DFT results

## LaCr2BO6 (R32)
GGA-PBE results
volume of the conventional unit cell (hexagonal axes, Z = 3): 320.6 Å³
volume per atom: 10.69 Å³

## β-magnesium silicide
GGA-PBE results
volume of the unit cell: 257.9 Å³
number of formula units Z: 4

## Mg2NiAg (P4/mmm)
GGA-PBEsol results
volume of the unit cell: 62.64 Å³
number of formula units Z: 1

## manganese distannide (MnSn2) (I4/mcm)
r²SCAN results
conventional cell volume (Z = 4): 252.8 Å³

## CdBe7S5Se3 (P3m1)
r2SCAN+SOC results
volume of the conventional unit cell (16 atoms): 266.4 Å³

## RhBF6 (P-1)
r²SCAN results
volume of the unit cell: 229.1 Å³
number of atoms in the cell: 16

## strontium metasilicate (SrSiO3) (Pm-3m)
r²SCAN results
unit cell volume (Z = 1): 48.95 Å³

## Na2CdSn (P63/mmc)
GGA-PBEsol results
cell volume: 212.7 Å³
number of atoms in the cell: 8